Simulation summary

Crystal & Space group & Functional & Remark & Result \\
\hline
titanium tantalum niobium oxide TiTa$_{2}$NbO$_{8}$ & Pmm2, #25 & DFT (PBEsol) & - & cell volume V (12 atoms) 205.2 Å³; volume per atom 17.10 Å³ \\
tetragonal RuBi$_{3}$Ag$_{20}$F$_{32}$ & No. 121 & DFT (r2SCAN) & - & cell volume 1636 Å³; number of formula units Z 2; volume per atom 14.61 Å³ \\
CsNO2 & P3121 & SevenNet-0 (machine-learned potential) & - & cell volume 254.1 Å³; number of formula units Z 3 \\
scandium cobalt aluminum germanide Sc$_{2}$CoAlGe & C2/m, #12 & hybrid DFT (HSE06) & - & cell volume V 344.7 Å³; number of formula units Z 4 \\
La2NiP2 & I4/mmm & DFT (r2SCAN) & - & volume of the unit cell 248.7 Å³; number of atoms in the cell 10; volume per atom 24.87 Å³ \\
Mn$_{3}$TeO$_{6}$ & R$\bar{3}$, #148 & DFT (PBE) & not the ground state & volume of the conventional unit cell (hexagonal axes) 750.7 Å³; number of atoms in the cell 60 \\
BaLu2O4 & Cmcm & DFT (r2SCAN) & - & volume of the unit cell 420.0 Å³; number of formula units Z 4; volume per atom 15.00 Å³ \\
cubic Ag2O & Pn-3m & DFT (r2SCAN) & - & unit cell volume (Z = 2) 107.4 Å³; volume per atom 17.90 Å³ \\
chromium molybdenum fluoride CrMoF$_{7}$ & P$\bar{1}$, #2 & r2SCAN+U+rVV10 & - & volume of the unit cell 479.2 Å³; number of atoms in the cell 36 \\
BiSbS3 & Cm & PET-OMat-S+D3(BJ) (machine-learned potential) & - & cell volume V 485.5 Å³; number of formula units Z 4 \\
magnesium nickel boride MgNi$_{3}$B$_{2}$ & P6$_{4}$22, #181 & DFT (r2SCAN) & - & volume of the conventional unit cell (18 atoms) 176.6 Å³ \\
intermetallic Sr$_{2}$MgRh$_{2}$ & Immm, #71 & DFT (r2SCAN) & - & unit cell volume (Z = 2) 238.8 Å³; volume per atom 23.88 Å³ \\